Calculated properties

rev-vdW-DF2 predicts that ZnSnS₂ [No. 160] has a volume of the conventional unit cell (hexagonal axes) of 297.4 Å³, a number of atoms in the cell of 12 and a volume per atom of 24.78 Å³.